Calculated properties

We ran DFT (LDA) on Co3 Mn1 (space group P-6m2) (remark: doubtful) and found that its cell volume V (Z = 1) is 39.32 Å³.
We ran PET-OMat-S+D3(BJ) (machine-learned potential) on Ge1 N4 Si1 Sn1 (space group Pm) and found that its cell volume V (Z = 2) is 178.6 Å³ and its volume per atom is 12.75 Å³.
When Al8 In3 Mn1 Sb12 (space group P1) is calculated with r2SCAN+rVV10, the cell volume V (Z = 1) is 731.5 Å³ and the volume per atom is 30.48 Å³.
When W4MoC4 (space group I4/m) is calculated with hybrid DFT (HSE06), the cell volume V (18 atoms) is 195.5 Å³ and the volume per atom is 10.86 Å³.
When Ba1 O6 Sb2 (space group C2/m) is calculated with r2SCAN+D3(BJ), the cell volume V is 287.1 Å³ and the number of atoms in the cell is 18.
When Al4 Mo1 Nb3 (space group Fmm2) is calculated with DFT-PBEsol, the cell volume V is 527.0 Å³ and the number of atoms in the cell is 32.
We ran r2SCAN+U on Cu2 Ni1 O5 Zn1 (space group C2/m) and found that its cell volume V (Z = 4) is 358.6 Å³ and its volume per atom is 9.960 Å³.
When Cs2 P2 S6 (space group Immm) is calculated with rev-vdW-DF2, the cell volume V is 587.4 Å³ and the number of formula units Z is 2.
We ran DFT (LDA) on orthorhombic PtSi (space group Pnma) and found that its cell volume V (Z = 4) is 117.9 Å³ and its volume per atom is 14.74 Å³.
When B4 Lu1 Mn3 O12 (space group R32) is calculated with PBE+U, the cell volume V (hexagonal axes) is 618.6 Å³ and the number of atoms in the cell is 60.
When Ba2 K2 O6 (space group I2_13) is calculated with DFT (r2SCAN), the cell volume V is 675.2 Å³ and the number of atoms in the cell is 40.
We ran rigid-ion Morse (force field) on BaSr2Sn3O9 (space group P-3m1) and found that its cell volume V is 204.9 Å³ and its number of formula units Z is 1.
We ran r2SCAN+U on NbVSiO5 (space group C2/c) and found that its cell volume V (32 atoms) is 391.4 Å³.
We ran DFT (r2SCAN) on B2 Mg1 O6 Pb2 (space group C2/c) and found that its cell volume V is 525.8 Å³ and its number of formula units Z is 4.
When ordered Hf0.5Ti0.5O2 (space group C2) is calculated with PET-OMat-S (machine-learned potential), the cell volume V is 156.1 Å³ and the number of atoms in the cell is 12.
When ScBe2CN (space group P3m1) is calculated with DFT (r2SCAN), the cell volume V is 43.35 Å³ and the number of formula units Z is 1.